Formula	Space group	Method	Result
Zr5Ru6Zn	Immm	DFT-r2SCAN	E_hull 0.0 meV atom⁻¹; cohesion energy 6.27 eV atom⁻¹; density of states at the Fermi level 0.36 per eV per atom; unrenormalized Sommerfeld coefficient γ0 10.2 mJ/(mol K²); calculated density 9.38 g/cc
MoPt4	I4/m	DFT-r2SCAN	E_hull 0.0 meV atom⁻¹; cohesion energy 5.95 eV atom⁻¹; density of states at the Fermi level 0.82 per eV per atom; unrenormalized Sommerfeld coefficient γ0 9.70 mJ/(mol K²); calculated density 19.16 g/cc; ΔEf with SOC -0.266 eV atom⁻¹
antiperovskite Y3AlC	-	DFT-r2SCAN	E_hull 0.0 meV atom⁻¹; cohesion energy 5.25 eV atom⁻¹; density of states at the Fermi level 0.09 per eV per atom; unrenormalized Sommerfeld coefficient γ0 1.10 mJ/(mol K²); calculated density 4.35 g/cc
ZrPtZn2	F-43m	DFT-r2SCAN	E_hull 50 meV atom⁻¹; cohesion energy 4.23 eV atom⁻¹; density of states at the Fermi level 0.39 per eV per atom; unrenormalized Sommerfeld coefficient γ0 3.68 mJ/(mol K²); calculated density 10.72 g/cc; ΔEf with SOC -0.648 eV atom⁻¹
Zr4RuIr3	I4/mmm	DFT-r2SCAN	E_hull 82 meV atom⁻¹; cohesion energy 7.13 eV atom⁻¹; density of states at the Fermi level 0.59 per eV per atom; unrenormalized Sommerfeld coefficient γ0 11.12 mJ/(mol K²); calculated density 12.15 g/cc; ΔEf with SOC -0.822 eV atom⁻¹
Hf2CrPd9	P4/mmm	DFT-r2SCAN	E_hull 0.0 meV atom⁻¹; cohesion energy 5.07 eV atom⁻¹; density of states at the Fermi level 0.40 per eV per atom; unrenormalized Sommerfeld coefficient γ0 11.4 mJ/(mol K²); calculated density 12.2 g/cc; ΔEf with SOC -0.643 eV atom⁻¹
CsK2CrCl8	P2/m	r²SCAN+U+rVV10	E_hull 79 meV atom⁻¹; density of states at the Fermi level 0.53 per eV per atom; unrenormalized Sommerfeld coefficient γ0 14.9 mJ/(mol K²); calculated density 2.90 g/cc
La6CN3F2	C2/m	DFT-r2SCAN	E_hull 25 meV atom⁻¹; cohesion energy 5.79 eV atom⁻¹; density of states at the Fermi level 0.33 per eV per atom; unrenormalized Sommerfeld coefficient γ0 9.4 mJ/(mol K²); calculated density 6.83 g/cc
Sc2AgZn	Fm-3m	DFT-r2SCAN	E_hull 13 meV atom⁻¹; cohesion energy 3.42 eV atom⁻¹; density of states at the Fermi level 0.71 per eV per atom; unrenormalized Sommerfeld coefficient γ0 6.68 mJ/(mol K²); calculated density 5.67 g/cc
BaMg2PtAu	I4mm	DFT-r2SCAN	E_hull 20 meV atom⁻¹; cohesion energy 3.65 eV atom⁻¹; density of states at the Fermi level 0.41 per eV per atom; unrenormalized Sommerfeld coefficient γ0 4.80 mJ/(mol K²); calculated density 8.03 g/cc; ΔEf with SOC -0.725 eV atom⁻¹
BaFeSi3	I4mm	DFT-r2SCAN	E_hull 291 meV atom⁻¹; cohesion energy 4.24 eV atom⁻¹; density of states at the Fermi level 0.53 per eV per atom; unrenormalized Sommerfeld coefficient γ0 6.25 mJ/(mol K²); calculated density 4.80 g/cc
K2MnU2Te6	C2/m	r²SCAN+rVV10	E_hull 59 meV atom⁻¹; cohesion energy 3.95 eV atom⁻¹; density of states at the Fermi level 0.18 per eV per atom; unrenormalized Sommerfeld coefficient γ0 4.5 mJ/(mol K²); calculated density 5.66 g/cc; ΔEf with SOC -1.008 eV atom⁻¹
LaRuIr2Ga4	R-3m	DFT-r2SCAN	E_hull 77 meV atom⁻¹; cohesion energy 5.08 eV atom⁻¹; density of states at the Fermi level 0.36 per eV per atom; unrenormalized Sommerfeld coefficient γ0 6.88 mJ/(mol K²); calculated density 10.85 g/cc; ΔEf with SOC -0.593 eV atom⁻¹
Ta6PtSb	Pm-3	DFT-r2SCAN	E_hull 76 meV atom⁻¹; cohesion energy 7.24 eV atom⁻¹; density of states at the Fermi level 1.21 per eV per atom; unrenormalized Sommerfeld coefficient γ0 22.88 mJ/(mol K²); calculated density 16.34 g/cc; ΔEf with SOC -0.257 eV atom⁻¹
Y3CuGa12	P4/mmm	DFT-r2SCAN	E_hull 97 meV atom⁻¹; cohesion energy 3.52 eV atom⁻¹; density of states at the Fermi level 0.28 per eV per atom; unrenormalized Sommerfeld coefficient γ0 10.7 mJ/(mol K²); calculated density 6.62 g/cc
Tl3NiCl6	P21/c	r²SCAN+U+rVV10	E_hull 67 meV atom⁻¹; density of states at the Fermi level 0.13 per eV per atom; unrenormalized Sommerfeld coefficient γ0 3.1 mJ/(mol K²); calculated density 5.65 g/cc; ΔEf with SOC -0.971 eV atom⁻¹